With r2SCAN+SOC, we obtain for ScI3 (R-3) a spin-splitting energy ΔE (VB) of 0.00 meV, a spin-splitting parameter α of the valence band of 0.00 eV Å, a spin splitting of the conduction band of 0.00 meV and a conduction-band spin-splitting coefficient α of 0.00 eV Å. Calculations on MnNbO3F (No. 11) with r2SCAN+U yield a formation energy from the elements of -2.85 eV atom⁻¹. With r2SCAN meta-GGA, we obtain for Y2RhB6 (No. 55) a Rh-site V_zz of -3.21 ×10²¹ V/m² and a η of the EFG at Rh of 0.29. Calculations on CuAu-ordered CuInS2 (No. 115) (-0.5% biaxial strain in the (001) plane) with PET-MAD-S 1.6+D3(BJ) (machine-learned potential) yield an E_strained − E_unstrained of 0.225 meV per atom and an average in-plane normal stress (+ tensile, − compressive) of -0.346 GPa. With r2SCAN meta-GGA, we obtain for YAlSi2 (No. 164) a stiffness matrix element C11 of 142 GPa, a stiffness matrix element C12 of 74.6 GPa, a stiffness matrix element C13 of 51.1 GPa, a stiffness matrix element C33 of 128 GPa, a stiffness matrix element C44 of 52.7 GPa and a stiffness matrix element C14 of 12.1 GPa. Calculations on a (11-20) thin film of HgSnBi2 (about 9 Å thick ({110} on the underlying cubic axes), with Zn for the outermost Hg) with HSE06 hybrid DFT yield a computed E_gap of 0.00 eV. Calculations on N on Se's site in BaAgScSe3 (P21/m) (site 2e at 0.54 0.25 0.36) with DD-RSH-CAM yield an acceptor level (0/−1) above E_v of 0.03 eV and an acceptor level (0/−1) below E_c of 1.72 eV. With r2SCAN+rVV10, we obtain for glassy YSiO (atomic ratio Y:Si:O = 18.2:18.2:63.6) (remark: a learned potential made the glass) a mass density (ρ) of 3.97 g/cm3. Calculations on Ag6Ga5Al (C2/m) with r2SCAN meta-GGA yield a spectral width of the hyperbolic regime of 0.00 eV and a mean imaginary part of the interband dielectric function from 800 to 2500 nm of 39. Calculations on MgGa2Se4 (No. 227) (on the lattice of MgSc2Se4) with HSE06 hybrid DFT yield a mean nearest-neighbour distance of 2.658 Å and a mean distance between the gallium site and the 6 closest atoms of 2.664 Å. With r2SCAN meta-GGA, we obtain for Li5Sn2 (No. 166) a lightness (L*) of 68, an a* value of -2, a CIELAB b* of -6 and a C* (CIELAB color) of 6. With r2SCAN+rVV10 with HSE06 band edges, we obtain for I-42d CuBS2(110) on Fm-3m CaO(100) an E_v(CuBS2) - E_v(CaO) of -0.606 eV and an E_c(CuBS2) - E_c(CaO) of -3.18 eV. With r2SCAN+rVV10, we obtain for PtSe2Br2 (C2/m) a formation energy from the elements of -0.38 eV atom⁻¹. Calculations on wurtzite MgTe with LAK yield an a of 4.616 Å and a c-axis lattice parameter of 7.523 Å. In the lab, MgTe (P63mc) shows a = 4.53, c = 7.38 Å (wurtzite). With r2SCAN+rVV10, we obtain for Sr2Ir3O8 (No. 213) a formation energy from the elements of -1.42 eV atom⁻¹. Calculations on LuGaTeO6 (No. 149) with r2SCAN meta-GGA yield a formation energy relative to the convex hull of 0.0 meV per atom, a cohesive energy of 5.16 eV atom⁻¹, a calculated density of 7.27 g/cm3 and an E_form (SOC) of -2.210 eV atom⁻¹. Calculations on CeSbOS2 (P21/m) with r2SCAN+rVV10 yield a local magnetic moment on Ce of 0.76 μB. With r2SCAN+rVV10, we obtain for 2H-MoS2 (P63/mmc) (at 300 K) a 50% thermal conductivity accumulation frequency of 104 1/cm and a 90% thermal conductivity accumulation frequency of 165 1/cm. With r2SCAN+rVV10, we obtain for RbAc2AlS5 (No. 140) a formation energy relative to the convex hull of 11 meV per atom, a cohesive energy of 5.17 eV atom⁻¹, a calculated density of 5.14 g/cm3 and an E_form (SOC) of -2.091 eV atom⁻¹. Calculations on MnFe2Al3 (No. 123) with SevenNet-l3i5 (machine-learned potential) yield a C44 of 121.4 GPa, a Poisson's ratio (Voigt–Reuss–Hill average) of 0.229, a longitudinal wave speed c_L in a polycrystal of 6.792 km/s, a shear sound speed (polycrystalline) of 4.029 km/s and a θ_D^el of 580.3 K. Calculations on PmCu3S3 (No. 148) with HSE06 hybrid DFT (remark: 4f levels left out) yield a computed E_gap of 1.89 eV. With r2SCAN meta-GGA, we obtain for DyAuSn (P63mc) a real part of the dielectric function at 633 nm of 21 and an ε_2 at 633 nm of 30. Calculations on Zn5Al4 (No. 139) with r2SCAN meta-GGA yield a dip position in the reflection spectrum of 600 nm and a reflectivity at the dip wavelength of 72 %. With r2SCAN meta-GGA, we obtain for Ba2B2O5 (No. 2) a computed V(∂E_g^dir/∂V) of -6.39 eV and an inverse volume compressibility of 37.5 GPa.